SnB12H12 (C2/c, monoclinic) by r2SCAN shifted to the HSE06 gap -> static refractive index n(0) 1.98, electronic contribution to the dielectric constant 3.93, refractive index at 589 nm 2.04, long-wavelength birefringence 0.067, birefringence (λ = 589 nm) 0.074, Abbe coefficient 22
PdCu5 (Cmmm) by AM05 -> theoretical energy band gap 0.00 eV
aeschynite-type YCrWO6 by r2SCAN+U -> principal component of the electric field gradient at the yttrium site 5.54 ×10²¹ V/m², electric field gradient asymmetry η at the yttrium nucleus 0.89, principal component of the electric field gradient at the chromium site 1.30 ×10²¹ V/m², electric field gradient asymmetry η at the chromium nucleus 0.85, magnitude of CQ(Cr) 4.73 MHz, highest NQR transition frequency for Cr 2.63 MHz
crystalline Ag3Pt/ZrO2, with 4.5 interfacial O atoms per nm² by r2SCAN with HSE06 band edges (remark: a learned potential made the glass; doubtful) -> p-type SBH 1.948 eV
SrCa2WO6 (R-3, rhombohedral) by r2SCAN shifted to the HSE06 gap -> refractive index at 589 nm (E ⊥ c) 2.02, n (E ∥ c, λ = 589 nm) 2.05
BaHgCr2O8 (R-3, rhombohedral) by HSE06 -> theoretical smallest valence-to-conduction band separation at the same k-point 3.58 eV, theoretical band gap with SOC 3.47 eV, theoretical SOC-corrected minimum direct gap 3.54 eV
copper(II) selenate (CuSeO4) (P-1, triclinic) by r2SCANh -> theoretical energy band gap 3.27 eV
Ba2Mo3O10 (C2/m, monoclinic) by r2SCAN+U -> net spin moment 0.00 μB/atom
NiRhSn (P4/nmm, tetragonal) by r2SCAN -> heat of formation -0.20 eV atom⁻¹
SrAl2S4 (Fddd), holes by HSE06 + SOC -> 900 K Seebeck coefficient when doped to 1e+18 carriers per cubic centimeter 730 uV/K, 900 K Seebeck coefficient when doped to 1e+19 carriers per cubic centimeter 532 uV/K, 900 K Seebeck coefficient when doped to 1e+20 carriers per cubic centimeter 334 uV/K, 900 K Seebeck coefficient when doped to 1e+21 carriers per cubic centimeter 139 uV/K
P2/c InNbO4(010) deposited on I41/a BaWO4(101) by r2SCAN+rVV10 with HSE06 band edges -> valence band offset Ev(InNbO4) − Ev(BaWO4) 0.15 eV, conduction band offset Ec(InNbO4) − Ec(BaWO4) -1.20 eV
CsCuSnO3 (010) surface (C2/c, monoclinic) by HSE06, as a correction to r2SCAN+rVV10 -> HSE06 depth of the valence band maximum below the vacuum level 3.48 eV, surface hybrid-functional (HSE06) electron affinity at the most stable facet 1.31 eV